Formula  Space group  Method  Result
EuLa3O4Cl4  No. 25  r²SCAN  mean Bader charge (La) 2.13 e; mean Bader charge (Eu) 2.07 e; mean Bader charge (O) -1.33 e; mean Bader charge (Cl) -0.79 e
CeNaClF4  No. 12  r²SCAN  mean Bader charge (Na) 0.92 e; mean Bader charge (Ce) 2.57 e; mean Bader charge (Cl) -0.58 e; mean Bader charge (F) -0.73 e
In2Ca2SrBa  No. 164  r²SCAN  mean Bader charge (Ba) 1.03 e; mean Bader charge (Sr) 1.17 e; mean Bader charge (Ca) 1.23 e; mean Bader charge (In) -2.33 e
SrNiPdGa2  I-4m2  r²SCAN  mean Bader charge (Sr) 1.40 e; mean Bader charge (Ni) -0.42 e; mean Bader charge (Pd) -0.82 e; mean Bader charge (Ga) -0.08 e
UBa2Tl2Se6  No. 12  r2SCAN+rVV10  mean Bader charge (Tl) 0.54 e; mean Bader charge (Ba) 1.45 e; mean Bader charge (U) 1.98 e; mean Bader charge (Se) -0.99 e
YAgF4  I41md  r²SCAN  mean Bader charge (Ag) 0.79 e; mean Bader charge (Y) 2.40 e; mean Bader charge (F) -0.80 e
Cu4Pt5Fe  No. 123  r²SCAN  mean Bader charge (Fe) 0.86 e; mean Bader charge (Pt) -0.49 e; mean Bader charge (Cu) 0.40 e
ZnRh2Si  No. 225  r²SCAN  mean Bader charge (Rh) -0.65 e; mean Bader charge (Zn) 0.59 e; mean Bader charge (Si) 0.71 e
Rh6NbZr  No. 194  r²SCAN  mean Bader charge (Zr) 1.75 e; mean Bader charge (Nb) 1.47 e; mean Bader charge (Rh) -0.54 e
Mn2CaRb3Br9  No. 164  r2SCAN+U+rVV10  mean Bader charge (Rb) 0.88 e; mean Bader charge (Ca) 1.54 e; mean Bader charge (Mn) 1.38 e; mean Bader charge (Br) -0.77 e
YbRh6P4  P-6  r²SCAN  mean Bader charge (Yb) 1.53 e; mean Bader charge (Rh) -0.13 e; mean Bader charge (P) -0.19 e
Zn3YAs3  No. 40  r²SCAN  mean Bader charge (Y) 1.83 e; mean Bader charge (Zn) 0.59 e; mean Bader charge (As) -1.20 e